First-principles data

Task: estimate the DFT-r2SCAN result for CoBe4Al (space group F-43m).
Answer: cell volume 209.3 Å³, number of atoms in the cell 24 and volume per atom 8.720 Å³

Q: What does PET-MAD-S 1.6 (machine-learned potential) give for TeS2 (space group P41212)?
A: The unit-cell volume is 324.7 Å³ and the number of formula units Z is 4.

Q: What does rev-vdW-DF2 give for Te2I (space group C2/m)?
A: The conventional cell volume is 456.8 Å³, the number of formula units Z is 4 and the volume per atom is 38.07 Å³.

Task: estimate the r2SCAN+rVV10 result for Sn3Bi2 (space group I4/mmm).
Answer: conventional cell volume 284.9 Å³, number of atoms in the cell 10 and volume per atom 28.49 Å³

Q: What does PBE+D3(BJ) give for MgSnO2 (space group P4mm)?
A: The unit-cell volume (4 atoms) is 68.35 Å³ and the volume per atom is 17.09 Å³.

Task: estimate the MACE-MPA-0 (machine-learned potential) result for Fe3Cu3Sb2 (space group P-4m2).
Answer: unit cell volume (8 atoms) 113.8 Å³

Q: What does r2SCAN+rVV10 give for Ge2SbTeSe2 (space group Pm)?
A: The cell volume V (12 atoms) is 329.2 Å³.

Task: estimate the r2SCAN+rVV10 result for Lu2Ir2Si (space group Immm).
Answer: conventional cell volume 185.1 Å³, number of formula units Z 2 and volume per atom 18.51 Å³

Q: What does DFT-r2SCAN give for AuCu2Ag (space group Pmmm)?
A: The cell volume V (Z = 1) is 57.85 Å³.

Task: estimate the DFT-r2SCAN result for CuZnW2O8 (space group P1).
Answer: volume of the conventional unit cell (12 atoms) 132.4 Å³ and volume per atom 11.03 Å³

Q: What does DFT-PBEsol give for MgLaZnIn2 (space group I-4m2)?
A: The unit-cell volume is 240.0 Å³, the number of atoms in the cell is 10 and the volume per atom is 24.00 Å³.

Q: What does HSE06+D3 give for PbF3 (space group R-3)?
A: The volume of the conventional unit cell (hexagonal axes, 24 atoms) is 432.5 Å³.